Calculated properties

HfFe4Ni15 in P4/mmm; r2SCAN; formation energy relative to the convex hull: 25 meV per atom; atomization energy per atom: 4.92 eV atom⁻¹; total DOS at the Fermi energy: 0.57 per eV per atom; Sommerfeld parameter γ from the bare DOS at EF: 26.6 mJ/(mol K²); volumetric mass density: 9.49 g/cm3; formation energy per atom including spin-orbit coupling: -0.179 eV atom⁻¹
Li-Rh-Mg compound LiRh2Mg in Fm-3m, cubic; PBEsol+DMFT; electronic specific heat coefficient Cel/T: 12.008 mJ/(mol K²)
MgCr2Pt9 in P4/mmm; r2SCAN; formation energy relative to the convex hull: 0.0 meV per atom; atomization energy per atom: 5.42 eV atom⁻¹; total DOS at the Fermi energy: 0.96 per eV per atom; Sommerfeld parameter γ from the bare DOS at EF: 27.1 mJ/(mol K²); volumetric mass density: 17.47 g/cm3; formation energy per atom including spin-orbit coupling: -0.419 eV atom⁻¹
La2AgGeSe5 in Cmc21; r2SCAN+rVV10; formation energy relative to the convex hull: 94 meV per atom; atomization energy per atom: 4.62 eV atom⁻¹; total DOS at the Fermi energy: 0.05 per eV per atom; Sommerfeld parameter γ from the bare DOS at EF: 1.08 mJ/(mol K²); volumetric mass density: 6.31 g/cm3
yttrium indium telluride (Y10In3Te3) in P-62m, hexagonal; r2SCAN; formation energy relative to the convex hull: 14 meV per atom; atomization energy per atom: 4.31 eV atom⁻¹; total DOS at the Fermi energy: 0.45 per eV per atom; Sommerfeld parameter γ from the bare DOS at EF: 17.1 mJ/(mol K²); volumetric mass density: 5.94 g/cm3; formation energy per atom including spin-orbit coupling: -0.863 eV atom⁻¹
Ca-Mg-Hf compound CaMg14Hf in P4/mmm, tetragonal; r2SCAN; formation energy relative to the convex hull: 72 meV per atom; atomization energy per atom: 1.98 eV atom⁻¹; total DOS at the Fermi energy: 0.48 per eV per atom; Sommerfeld parameter γ from the bare DOS at EF: 18.1 mJ/(mol K²); volumetric mass density: 2.50 g/cm3; formation energy per atom including spin-orbit coupling: 0.046 eV atom⁻¹
hafnium carbide (Hf2C) in R-3m, rhombohedral; PET-OMAD-S (machine-learned potential); wavenumber of the lowest-lying optical phonon at the Brillouin zone centre (negative if imaginary): 133.1 cm⁻¹; average linear CTE at room temperature: -0.249 ×10⁻⁶ K⁻¹; thermodynamic Grüneisen parameter γth at room temperature: -0.045; Cp (300 K): 61.95 J/(mol K); entropy S at T = 298.15 K: 82.77 J/(mol K)
Ti2Pd8Sb in C2/m; r2SCAN; formation energy relative to the convex hull: 72 meV per atom; atomization energy per atom: 4.59 eV atom⁻¹; total DOS at the Fermi energy: 0.55 per eV per atom; Sommerfeld parameter γ from the bare DOS at EF: 14.2 mJ/(mol K²); volumetric mass density: 10.38 g/cm3; formation energy per atom including spin-orbit coupling: -0.525 eV atom⁻¹
cobalt platinum fluoride (CoPtF6) in P-31c, trigonal; r2SCAN+U; heat capacity at 50 K and constant volume: 29.6 J/(mol K); heat capacity at 100 K and constant volume: 76.0 J/(mol K); heat capacity at 200 K and constant volume: 134.4 J/(mol K); heat capacity at 298 K and constant volume: 162.4 J/(mol K); heat capacity at 600 K and constant volume: 188.8 J/(mol K); heat capacity at 1000 K and constant volume: 195.2 J/(mol K)
Y2Te in C2/m; r2SCAN+rVV10; formation energy relative to the convex hull: 41 meV per atom; atomization energy per atom: 4.76 eV atom⁻¹; total DOS at the Fermi energy: 0.63 per eV per atom; Sommerfeld parameter γ from the bare DOS at EF: 4.41 mJ/(mol K²); volumetric mass density: 5.80 g/cm3; formation energy per atom including spin-orbit coupling: -1.024 eV atom⁻¹
scandium gallium oxide (ScGaO3) in C2/m, monoclinic; r2SCAN, harmonic, at constant volume; harmonic heat capacity CV at 298 K (r2SCAN): 92.5 J/(mol K)
Sc-Ni compound Sc5Ni in P63/mmc, hexagonal; PBEsol+DMFT; electronic specific heat coefficient Cel/T: 26.064 mJ/(mol K²)
CaNi9Sn2 in P4/mbm; r2SCAN; formation energy relative to the convex hull: 53 meV per atom; atomization energy per atom: 4.34 eV atom⁻¹; total DOS at the Fermi energy: 0.68 per eV per atom; Sommerfeld parameter γ from the bare DOS at EF: 19.2 mJ/(mol K²); volumetric mass density: 8.28 g/cm3; formation energy per atom including spin-orbit coupling: -0.130 eV atom⁻¹
Li-Ni compound Li5Ni in P-62m, hexagonal; PBEsol+DMFT; electronic specific heat coefficient Cel/T: 6.258 mJ/(mol K²)
amorphous Hf0.8Ti0.2O2; r2SCAN+rVV10 (remark: a learned potential made the glass); phonon contribution to the entropy at room temperature: 2.38 k_B per atom; zero-point energy per atom: 68.9 meV per atom
Fe2P2O7 in P21/c; r2SCAN+U; heat capacity at 50 K and constant volume: 29 J/(mol K); heat capacity at 100 K and constant volume: 76 J/(mol K); heat capacity at 200 K and constant volume: 143 J/(mol K); heat capacity at 298 K and constant volume: 182 J/(mol K); heat capacity at 600 K and constant volume: 238 J/(mol K); heat capacity at 1000 K and constant volume: 260 J/(mol K)
Mn-Ni-Ga compound MnNi3Ga2 in P-3m1, trigonal; r2SCAN; formation energy relative to the convex hull: 21 meV per atom; atomization energy per atom: 4.18 eV atom⁻¹; total DOS at the Fermi energy: 0.59 per eV per atom; Sommerfeld parameter γ from the bare DOS at EF: 8.34 mJ/(mol K²); volumetric mass density: 8.55 g/cm3
Ti4Cu2O in Fd-3m; r2SCAN; specific heat (300 K): 0.475 J g⁻¹ K⁻¹; electronic heat capacity: 2.8 J/(mol K)
Sr2PtZn2 in C2/m; r2SCAN; formation energy relative to the convex hull: 20 meV per atom; atomization energy per atom: 2.99 eV atom⁻¹; total DOS at the Fermi energy: 0.60 per eV per atom; Sommerfeld parameter γ from the bare DOS at EF: 7.10 mJ/(mol K²); volumetric mass density: 6.28 g/cm3; formation energy per atom including spin-orbit coupling: -0.528 eV atom⁻¹
Ta3Ir4Co in P4/mmm; PBEsol+DMFT; electronic specific heat coefficient Cel/T: 39.200 mJ/(mol K²)
LaCrOS2 in Pnma, orthorhombic; r2SCAN; heat capacity at 50 K and constant volume: 19.0 J/(mol K); heat capacity at 100 K and constant volume: 54.0 J/(mol K); heat capacity at 200 K and constant volume: 93.5 J/(mol K); heat capacity at 298 K and constant volume: 108.5 J/(mol K); heat capacity at 600 K and constant volume: 120.0 J/(mol K); heat capacity at 1000 K and constant volume: 123.0 J/(mol K)
zirconium vanadium telluride (Zr2VTe4) in C2/m, monoclinic; r2SCAN+rVV10; formation energy relative to the convex hull: 0.0 meV per atom; atomization energy per atom: 4.80 eV atom⁻¹; total DOS at the Fermi energy: 0.37 per eV per atom; Sommerfeld parameter γ from the bare DOS at EF: 6.09 mJ/(mol K²); volumetric mass density: 6.75 g/cm3; formation energy per atom including spin-orbit coupling: -0.949 eV atom⁻¹
HfZrTiVS8 in P2/m, on the lattice of HfZrTiSnS8; PBEsol+DMFT; electronic specific heat coefficient Cel/T: 58.43 mJ/(mol K²)
Fe-Ni compound Fe7Ni in I4/mmm, tetragonal; r2SCAN; formation energy relative to the convex hull: 1 meV per atom; atomization energy per atom: 4.71 eV atom⁻¹; total DOS at the Fermi energy: 0.35 per eV per atom; Sommerfeld parameter γ from the bare DOS at EF: 6.48 mJ/(mol K²); volumetric mass density: 8.03 g/cm3